Simulation summary

formula  space group  theory  result
monoclinic AlSi₃As  Cc, monoclinic  HSE06 hybrid DFT  computed minimum direct band gap 1.70 eV
Cd2SeBr2  P-3m1  HSE06+D3  computed minimum direct band gap 1.81 eV; ρ 6.02 g cm⁻³; ΔE vs. competing phases 24 meV per atom
monoclinic GaCr₅  C2/m, monoclinic  HSE06+D3  computed minimum direct band gap 0.72 eV; ρ 6.77 g cm⁻³
FeOF  P42/m  r²SCAN+U  computed minimum direct band gap 2.77 eV